Formula; Space group; Functional; Result
orthorhombic intermetallic TaW₆Mo₅; No. 71; r²SCAN; "interband ε2 (3 eV) 24; interband ε2 (5 eV) 23"
tetragonal intermetallic Sc₃NiAl₂; No. 123; r²SCAN; "interband ε2 (3 eV) 15; interband ε2 (5 eV) 6.5"
monoclinic intermetallic Sc₃Cu₄Ga₂; No. 12; r²SCAN; "interband ε2 (3 eV) 9.5; interband ε2 (5 eV) 9.4"
CuAu2Zn6; Immm; r²SCAN; "interband ε2 (0.5 eV) 78; interband ε2 (0.75 eV) 38; interband ε2 (1 eV) 36; interband ε2 (1.25 eV) 25; interband ε2 (1.5 eV) 18; interband ε2 (2 eV) 11"
Ni7Si8; P2/m; r²SCAN; "interband ε2 (0.5 eV) 61; interband ε2 (0.75 eV) 43; interband ε2 (1 eV) 27; interband ε2 (1.25 eV) 20; interband ε2 (1.5 eV) 16; interband ε2 (2 eV) 18"
orthorhombic intermetallic TaAu₃; No. 59; r²SCAN; "interband ε2 (0.5 eV) 25; interband ε2 (0.75 eV) 37; interband ε2 (1 eV) 35; interband ε2 (1.25 eV) 35; interband ε2 (1.5 eV) 26; interband ε2 (2 eV) 20"
tetragonal BaRh₂B₂ (barium rhodium boride); No. 139; r²SCAN; "interband ε2 (0.5 eV) 28; interband ε2 (0.75 eV) 14; interband ε2 (1 eV) 12; interband ε2 (1.25 eV) 11; interband ε2 (1.5 eV) 10; interband ε2 (2 eV) 10"
Ce3Ga4Cl; I4/mcm; r²SCAN; "interband ε2 (3 eV) 12; interband ε2 (5 eV) 8.2"